Computed values

RhSbSe in P213
functional: r²SCAN+rVV10
net magnetic moment: 0.00 μB/atom

ThNTe2 in #63
functional: r²SCAN+rVV10
net magnetic moment: 0.00 μB/atom

Be7TaO9F in P2221
functional: DFT (r2SCAN)
net magnetic moment: 0.00 μB/atom

Pt3Sc5 in #193
functional: DFT (r2SCAN)
net magnetic moment: 0.00 μB/atom

Sn2Mg3P4Po in #1
functional: r²SCANh
net magnetic moment: 0.00 μB/atom

Fe3Rb2S4 in #72
functional: DFT (r2SCAN)
net magnetic moment: 0.00 μB/atom

Ni7Sb2As6 in #164
functional: DFT (r2SCAN)
net magnetic moment: 0.00 μB/atom

neodymium orthoantimonate in #14
functional: DFT (r2SCAN)
remark: 4f moments left out
net magnetic moment: 0.00 μB/atom